Computed values

According to PBEsol, NbNO (#109) has a unit cell volume of 155.9 Å³ and a number of atoms in the cell of 12.